DFT results

orthorhombic La$_2$IrCu in Amm2, #38, Mössbauer hyperfine parameters of 193Ir by DFT (r2SCAN) → isomeric shift of iridium referred to Ir metal 2.27 mm/s
tetragonal SrIr$_4$Si$_2$ in P4$_2$/mnm, #136, Mössbauer hyperfine parameters of 193Ir by DFT (r2SCAN) → isomeric shift of iridium referred to Ir metal -0.12 mm/s
orthorhombic La$_3$Ir$_2$Pd$_2$Si$_4$ in Immm, #71, Mössbauer hyperfine parameters of 193Ir by DFT (r2SCAN) → isomeric shift of iridium referred to Ir metal 0.01 mm/s
tetragonal Li$_2$Ti$_2$RhIrGa$_2$ in P$\bar{4}$m2, #115, Mössbauer hyperfine parameters of 193Ir by DFT (r2SCAN) → isomeric shift of iridium referred to Ir metal 1.30 mm/s